Calculated properties

## Cs2NpF6 [P-3m1]
r2SCAN results
unit cell volume (9 atoms): 187.6 Å³

## FeNbTe2 [P21/c, monoclinic]
r²SCAN+rVV10 results
unit cell volume (16 atoms): 380.8 Å³